cobalt monoboride (Pnma, No. 62) (-1.6% isotropic strain within the (001) plane) was studied in r2SCAN+rVV10, where its density of states N(E) averaged over approximately EF ± 0.2 eV equals 0.156 states/eV per atom, its total energy per atom referenced to zero strain equals 6.749 meV atom⁻¹ and its average in-plane stress (tensile positive) equals -9.211 GPa.

Within r2SCAN+rVV10, Bi2Mg (Cmcm, No. 63) is found to have a density of states at the Fermi level with spin-orbit coupling of 0.46 per eV per atom.

Interstitial H (H_{i}) in cassiterite (tin dioxide) (growth conditions giving the lowest defect formation energy) was studied in r2SCAN with HSE06 band edges, where its formation energy at the VBM for charge state +1 equals -1.87 eV and its formation energy at the VBM for charge state 0 equals 0.95 eV.

Zn4AuPd3Sr4 (Pm, No. 6) was studied in PBEsol, where its density of states N(E) averaged over approximately EF ± 0.4 eV equals 0.454 states/eV per atom, its G_Hill equals 23.53 GPa, its Hill-averaged Young's modulus equals 62.53 GPa, its maximum phonon frequency at Γ (simulation cell) equals 161.3 1/cm, its energy relative to the composition-weighted average of SrPdZn and SrAuZn in their Pnma forms equals 2.637 meV atom⁻¹ and its Poisson's ratio νH in the Hill approximation equals 0.329.

glassy Sb–Te–Se (18 at.% Sb, 31 at.% Te and 51 at.% Se) was studied in r2SCAN+rVV10 (remark: a learned potential made the glass), where its constant-volume specific heat (harmonic approximation, 100 K) equals 0.195 kJ/(kg K), its constant-volume specific heat (harmonic approximation, 150 K) equals 0.219 kJ/(kg K), its constant-volume specific heat (harmonic approximation, 200 K) equals 0.230 kJ/(kg K), its constant-volume specific heat (harmonic approximation, 250 K) equals 0.235 kJ/(kg K), its constant-volume specific heat (harmonic approximation, 300 K) equals 0.238 kJ/(kg K) and its constant-volume specific heat (harmonic approximation, 400 K) equals 0.241 kJ/(kg K).

Fe4NbTa (F-43m, No. 216) was studied in r2SCAN, where its 5d orbital population per Ta atom (occupied states) equals 4.1, its centroid of the occupied Ta 5d PDOS (EF = 0) equals -2.43 eV, its 4d orbital population per Nb atom (occupied states) equals 4.4, its centroid of the occupied Nb 4d PDOS (EF = 0) equals -2.40 eV, its 3d orbital population per Fe atom (occupied states) equals 6.7 and its centroid of the occupied Fe 3d PDOS (EF = 0) equals -2.70 eV.

AlBiSe2 (C2/c, No. 15) was studied in r2SCAN+rVV10, where its shear modulus equals 21.8 GPa, its Young's modulus equals 58.9 GPa, its Poisson's ratio (μ) equals 0.35, its ρ equals 6.58 g/cc, its incompressibility K equals 64.1 GPa and its universal elastic anisotropy index equals 10.

Within GW (G0W0@r2SCAN), NbRb2F6 (P-3m1, No. 164) is found to have a theoretical minimum vertical gap between the valence and conduction bands of 4.39 eV, a theoretical SOC-corrected band gap of 4.27 eV, a QP renormalization factor Z_VBM of 0.81 and a quasi-particle pole strength at the conduction band bottom of 0.80.

Within r2SCAN+rVV10, (H3O)CF3SO3 (P21/c, No. 14) is found to have an avg. Bader charge (C) of 1.87 e, an avg. Bader charge (H) of 0.69 e, an avg. Bader charge (S) of 3.47 e, an avg. Bader charge (O) of -1.35 e and an avg. Bader charge (F) of -0.67 e.

Ba3Ir(CN)3 (P63/m) (at 300 K) was studied in r2SCAN, where its κ_lat (a axis) equals 1.5 W/(m·K) and its κ_lat (b axis) equals 1.5 W/(m·K).

Sb-doped NiGe(010)/Ge(001) interface (Sb on Ge site) (impurity sheet density 1.55×10¹⁴ cm⁻²) was studied in r2SCAN (remark: the Fermi level reaches a band edge; a lone dopant may differ; an idealized interface; this method failed its lab check), where its Schottky barrier height for electrons equals 0.20 eV and its valence-band Schottky barrier equals 0.16 eV.

Within G0W0@r2SCAN, Be2MgSe3 (Cmc21, No. 36) (start: r²SCAN) is found to have a minimum direct G0W0 band gap (r2SCAN starting point) of 5.19 eV and a ΔEg (direct minus fundamental, G0W0 from r²SCAN) of 0.00 eV.

Within r2SCAN+rVV10, C12H8AgN2O4 (P21/c, No. 14) is found to have a bulk interlayer spacing of 4.81 Å and a closest interlayer contact distance of 2.40 Å.

Within BEEF-vdW, Ga3In2As5 (I-4m2, No. 119) is found to have a volume per atom of 26.5 Å3/atom.

BaMnSe2O8 (R-3, No. 148) was studied in r2SCAN+U, where its percentage lattice strain Δa/a at 1% volume dilatation equals 0.21 and its axial strain εc (%) at a volume strain of 1% equals 0.58.

Within PBEsol, AlIrZrMg (F-43m, No. 216) is found to have a formation energy from the elements of -0.65 eV/atom.